Calculated properties

We ran HSE06 (on a learned potential's structures, which DFT didn't relax again where its forces were small, with any size correction from that potential's own relaxations, and in HSE06's lattice) on Cs2HfO3 (Cmcm) (ion: Cu, by: interstitial, directions: 1) (remark: here with no correction for the supercell's size) and found that its migration barrier for interstitial Cu along the easiest path, by HSE06 is 1.07 eV.
We ran HSE06 (on a learned potential's structures, which DFT didn't relax again where its forces were small, with any size correction from that potential's own relaxations, and in HSE06's lattice) on LiSc2Ti2N5 (P-1) and found that its migration barrier for interstitial Cu along the easiest path, by HSE06 is 3.07 eV.